According to DFT-r2SCAN, Sr2AgAu6Zn (C2/m, monoclinic) has a worst-axis ρ_0λ of 27.9 ×10⁻¹⁶ Ω m².
At the DFT-r2SCAN level, Hf2NiSi (P2_1/m, monoclinic) shows a V/N of 16.8 Å^3/atom.
At the BLYP level, Ni substituting for Cu (4-fold site) in Cu3InO6 (C2/m) (1 in 9) (remark: doubtful: the run may have ended in a false, metastable or unconverged electronic or spin state) shows a net spin magnetic moment per cell of 0.033 μ_B and a largest on-site spin moment of 0.024 μ_B.
According to DFT-r2SCAN, SrCaOTe (P4/nmm, tetragonal) has a calculated bandgap energy of 2.22 eV.
According to DFT-r2SCAN, Ca2P2S6 (P2_1/c, monoclinic) has a centre of the most intense infrared absorption band of 579 1/cm, an intensity of the strongest IR band of 684 km/mol, a total IR intensity of 3296 km/mol and a maximum polar LO phonon wavenumber of 625 1/cm.
According to DFT-r2SCAN, Eu2VSbO7 (Ima2) has a principal component of the electric field gradient at the vanadium site of 6.25 ×10²¹ V/m², an asymmetry parameter of the electric field gradient at V of 0.26, a magnitude of the V quadrupole coupling constant of 7.86 MHz, a maximum vanadium nuclear quadrupole resonance (NQR) frequency of 1.67 MHz, a principal component of the electric field gradient at the antimony site of 9.39 ×10²¹ V/m² and an asymmetry parameter of the electric field gradient at Sb of 0.27.
According to DFT-HSE06, a Li-on-Mg substitution in Cs4Mg3H10 (Cmce, orthorhombic) (Wyck. 4a, frac. coords. 0 0 0) has a (+/-) defect level above the top of the valence band of 2.15 eV and a (+/-) defect level below the bottom of the conduction band of 2.12 eV.
At the MACE-MPA-0 (machine-learned potential) level, A15 V3Au (-2.4% equibiaxial strain in (001)) shows a lowest optical phonon frequency at Γ (imaginary shown as negative) of 71.30 1/cm.
At the DFT-r2SCAN level, Zr6PdGa (Pm-3, cubic) shows a 4p-projected electron count per Ga site in the occupied bands of 2.5 and an E_F-referenced center of mass of the occupied Ga 4p partial DOS of -2.19 eV.
At the r2SCAN+rVV10 level, KBiSe2 (R-3m) shows a ratio of bulk modulus to shear modulus of 1.67, a longitudinal sound velocity of 3.50 km s⁻¹, a shear wave velocity of 2.02 km s⁻¹, an average acoustic velocity of 2.24 km s⁻¹, a Debye temperature θ_D of 215 K and a minimum lattice thermal conductivity of 0.43 W/m-K.
At the HSE06 with spin–orbit coupling level, InAs0.3125Sb0.6875/In0.625Al0.3125Ga0.0625Sb on InAs0.3125Sb0.6875(001) (remark: a layer has next to no gap) shows a CBO (In0.625Al0.3125Ga0.0625Sb − InAs0.3125Sb0.6875) of 0.662 eV, a VBO (InAs0.3125Sb0.6875 − In0.625Al0.3125Ga0.0625Sb) of 0.025 eV, a calculated bandgap of InAs0.3125Sb0.6875 of -0.062 eV and a calculated bandgap of In0.625Al0.3125Ga0.0625Sb of 0.625 eV.
At the DFT-HSE06 level, BaDy2NiO5 (Immm, orthorhombic) (remark: 4f levels left out) shows a calculated bandgap energy of 3.63 eV.